Within DFT-r2SCAN, Ba2Mg (I4/mmm, No. 139) is found to have a main component V_zz of the EFG tensor at Ba of 0.00 ×10²¹ V/m², a main component V_zz of the EFG tensor at Mg of 0.31 ×10²¹ V/m², an electric field gradient asymmetry η at the magnesium nucleus of 0.00, a Mg quadrupolar coupling constant C_Q (absolute value) of 1.48 MHz and a highest-frequency Mg NQR line of 0.444 MHz.